Computed values

Ag1 Ca1 Pd1 (space group Imma) was studied in DFT (r2SCAN), where its zz component of the Ca electric-field-gradient tensor in its principal axis system equals -0.28 ×10²¹ V/m², its electric field gradient asymmetry η at the calcium nucleus equals 0.94, its magnitude of the Ca quadrupole coupling constant equals 0.275 MHz, its frequency of the uppermost Ca NQR line equals 0.053 MHz, its zz component of the Pd electric-field-gradient tensor in its principal axis system equals -10.9 ×10²¹ V/m² and its electric field gradient asymmetry η at the palladium nucleus equals 0.10. Within hybrid DFT (HSE06), a (0001)-oriented surface of 3R-molybdenum ditelluride (space group R3m) (terminated by Te over Mo, from the bulk band edges) is found to have a surface IP of 5.02 eV. Measurements on MoTe2 (P63/mmc) find a surface ionisation energy of 4.9 eV ((0001) face, photoemission). Within DFT (r2SCAN), Al5 P3 S3 (space group Pmm2) (calculated at 300 K) is found to have a heat-carrier mean free path (median) of 150 nm, a median v_g of heat-carrying phonons of 3.3 km/s and a median relaxation time of heat-carrying phonons of 41 ps. The (021) surface of MgTi2NbN4 (space group Cmmm) was studied in DFT (r2SCAN), where its electron work function equals 2.72 eV. F7 Ir1 Tl3 (space group Cm) was studied in r2SCAN+rVV10 shifted to the HSE06 gap, where its calculated absorption onset relative to the band gap equals 0.04 eV, its lowest photon energy with direct absorption coefficient α_dir ≥ 10 μm⁻¹ equals 2.55 eV, its 589 nm absorption coefficient due to k-conserving transitions equals 2.2 per μm and its ideal solar conversion efficiency of a 0.5 micron thick PV cell without phonon-assisted absorption equals 23.0 %. Ga2 Mg1 N4 Si1 (space group I-42m) was studied in DFT (r2SCAN), where its mean Bader effective charge Q_B of Mg equals 1.70 e, its mean Bader effective charge Q_B of Ga equals 1.63 e, its mean Bader effective charge Q_B of Si equals 3.16 e and its mean Bader effective charge Q_B of N equals -2.03 e. Within DFT (r2SCAN), a (001)-oriented surface of Ho5 Tl3 (space group I4/mcm) is found to have an electron work function of 3.99 eV. AgPt(SO4)2 (space group C2/m) was studied in DFT (r2SCAN), where its stiffness matrix element C44 equals 27.8 GPa, its stiffness matrix element C55 equals 11.2 GPa, its stiffness matrix element C66 equals 16.0 GPa, its stiffness matrix element C15 equals 10.4 GPa, its stiffness matrix element C25 equals 11.9 GPa and its stiffness matrix element C35 equals 13.2 GPa. Co1 Cs2 F1 S1 Se1 (space group Cm) was studied in BEEF-vdW (remark: doubtful), where its electron effective mass m* equals 0.98 m₀. Within r2SCAN+rVV10, C5H6OS2 (space group Pna21) is found to have an electron effective mass m* of 7.10 m₀. Within MS0, ordered Zr2FePtSb0.5As1.5 (space group C2) (remark: doubtful: it includes the strain energy of another functional's geometry) is found to have an excess enthalpy over a mechanical mixture of I-42d Zr2FePtSb2 and I-42d Zr2FePtAs2 of 17.05 meV/atom. Within r2SCAN+rVV10, YSe2F (space group Imma) is found to have a calculated electronic band gap of 0.43 eV. Within hybrid DFT (HSE06), ordered In0.25Ga0.25Al0.5N (space group C2/m) (at 4 GPa) is found to have a calculated E_g (direct) of 3.699 eV. Li1 Nb13 O33 (space group C2/m) was studied in DFT (r2SCAN) (remark: has imaginary modes), where its optical dielectric constant equals 4.88, its index of refraction equals 2.21, its Δn equals 0.132, its below-bandgap Fresnel reflectance equals 0.142, its α_e equals 89.1 Å³ per formula unit and its highest polar LO phonon frequency equals 1011 cm^-1. Within hybrid DFT (HSE06), ordered Hf0.25Zr0.5Ti0.25O2 (space group I-42m) (+1% isotropic strain within the (001) plane) is found to have a calculated electronic band gap of 5.20 eV. Within DFT (r2SCAN), Ag5 Sn1 Zn2 (space group Immm) is found to have a volume-normalized absorption cross section of a small nanosphere in water (400–700 nm) of 12 μm²/μm³ and a volume-normalized absorption cross section of a small nanosphere in water (700–1350 nm) of 2.4 μm²/μm³. Within r2SCAN+rVV10, Br4 Hg1 Ra1 (space group I41/amd) is found to have a mean atomic volume of 42.2 A^3/atom. The (01-12) surface of palmierite-type Ba3Nb2O8 (space group R-3m) was studied in DFT (r2SCAN), where its surface energy γ equals 0.66 J/m^2. Al2 Te5 (space group I4/m) (calculated at 300 K) was studied in r2SCAN+rVV10, where its phonon thermal conductivity equals 3.2 W/m-K, its κ_lat without phonon-isotope scattering equals 3.3 W/m-K, its κ_L at 100 nm grain size equals 1.9 W/m-K, its lattice thermal diffusivity α_L equals 2.6 mm²/s, its volumetric specific heat at constant volume equals 1.23 MJ/(m³ K) and its mode-heat-capacity-weighted average anharmonic linewidth as a percentage of frequency equals 1.0. Within DFT (r2SCAN), Sr3Mg2Ag7 (space group R-3m) is found to have a width of the hyperbolic frequency range of 0.00 eV and a mean ε2 over 800–2500 nm (interband only, no Drude term) of 49. Within DFT (r2SCAN), Ag1 Ge3 Sr1 (space group I4mm) is found to have a NN Ag–Ge separation of 2.58 angstrom and a NN Sr–Ge separation of 3.43 angstrom. CdSnSbAs (space group I212121) was studied in r2SCAN+rVV10, where its L* value equals 67, its a* (CIELAB colour) equals 3, its colour coordinate b* equals -2 and its C*_ab equals 4. C18H24O2 (space group P-1) was studied in r2SCAN with spin–orbit coupling, where its valence-band spin-splitting energy equals 0.00 meV, its linear-in-k valence-band spin-splitting parameter equals 0.00 eV Å, its conduction-band spin splitting equals 0.00 meV and its spin-splitting coefficient α_CB equals 0.00 eV Å. Within r2SCANh, Cu1 Hg1 Mn2 O6 (space group C2/m) is found to have a mean atomic volume of 14.3 A^3/atom. BaPdGe3 (space group I4mm) was studied in DFT (r2SCAN), where its Ba root mean square displacement (1D RMSD) at 0 K equals 0.038 angstrom, its Pd root mean square displacement (1D RMSD) at 0 K equals 0.038 angstrom and its Ge root mean square displacement (1D RMSD) at 0 K equals 0.044 angstrom. ordered Hf0.5Ti0.5S2 (space group C2/m) was studied in r2SCAN with spin–orbit coupling (remark: The undoped crystal's own electrons and holes change the coefficient by 10 μV/K or more up to 10¹⁸ per cm³ at 600 K and up to 10¹⁹ at 900 K, and the second set's often at heavier doping and lower temperature too. Those values hang on the gap, and on giving electrons and holes the same relaxation time. r2SCAN usually makes a gap too narrow. HSE06 gives these bands a gap of 1.09 eV), where its intrinsic σ/τ along the most conductive axis at 300 K equals 0.00013 ×10¹⁸ per Ω m s, its intrinsic σ/τ along the most conductive axis at 600 K equals 0.079 ×10¹⁸ per Ω m s, its intrinsic σ/τ along the most conductive axis at 900 K equals 0.90 ×10¹⁸ per Ω m s, its second-highest principal conductivity over scattering time at 300 K without doping equals 0.00012 ×10¹⁸ per Ω m s, its second-highest principal conductivity over scattering time at 600 K without doping equals 0.072 ×10¹⁸ per Ω m s and its second-highest principal conductivity over scattering time at 900 K without doping equals 0.71 ×10¹⁸ per Ω m s. Co8 Mg3 Nb1 (space group P3m1) was studied in DFT (r2SCAN), where its plasma energy ħω_p equals 3.15 eV, its root-mean-square Fermi velocity equals 2.34 ×10⁵ m/s, its product of resistivity and mean free path equals 13.0 ×10⁻¹⁶ Ω m², its lowest Drude plasma frequency equals 3.07 eV, its ω_p,max equals 3.31 eV and its ρλ along the most favorable axis equals 12.7 ×10⁻¹⁶ Ω m². Bi1 Ca2 O6 Sc1 (space group R-3) was studied in TPSS, where its m_h* (harmonic average over directions) equals 1.451 m₀. Within DFT-LDA, antimony sulfobromide (SbSBr) (space group P3m1) (with the lattice vectors of InSBr) is found to have a calculated electronic band gap of 1.15 eV. In experiments on unstrained SbSBr (Pnma), the optical gap is 2.2 eV (approximate, light absorption). Within DFT (r2SCAN), BeZn2Ge3As6 (space group C2) is found to have a lowest optical phonon frequency at Γ (imaginary shown as negative) of 78.99 cm^-1. Within r2SCAN+rVV10, LaInO3(100) (orthorhombic perovskite structure) with a Bi(0001) overlayer (remark: this method failed a lab check: a work of adhesion's change between two substrates) is found to have a separation work of 0.44 J/m^2, a work of adhesion (capped at twice the metal surface energy) of 0.44 J/m^2 and a contact angle of 65 degrees. Within DFT (r2SCAN), Ca1 Cu1 Ge3 (space group I4mm) is found to have a plasma energy ħω_p of 5.56 eV, a root-mean-square Fermi velocity of 9.72 ×10⁵ m/s, a product of resistivity and mean free path of 18.1 ×10⁻¹⁶ Ω m², a lowest Drude plasma frequency of 2.36 eV, an ω_p,max of 6.60 eV and a ρλ along the most favorable axis of 13.3 ×10⁻¹⁶ Ω m².